Calculated properties

We ran RPBE on TaCl3 (C2/m) and found that its total magnetic moment is 0.00 μB per formula unit.
When LaNNi2O5 (#12) is calculated with r2SCAN+U (remark: the magnetic order is undecided), the net moment per formula unit is 0.00 μB.
We ran r2SCAN+rVV10 on BiIO (#166) and found that its net moment is 0.00 μB/formula unit.
When BeMgN (#166) is calculated with r2SCAN+rVV10, the magnetic moment is 0.00 μB per formula unit.
We ran HSE on CuF5Mo (#15) and found that its total magnetic moment per formula unit is 0.00 μB.
When K6S4Zn (#186) is calculated with r2SCAN+rVV10, the magnetic moment per formula unit is 0.00 μB.
We ran LAK on F3InMn (#160) (remark: another spin order may be lower) and found that its net magnetic moment is 5.0 μB per formula unit.
We ran r²SCAN on DySe2Tl (#166) (remark: other calculations of this phase find no net moment) and found that its magnetic moment is 4.89 μB/formula unit.